First-principles data

ordered Ga0.25Al0.75N in P-43m, at a pressure of 5 GPa by HSE06+BSE → refractive index at 589 nm with excitons 2.239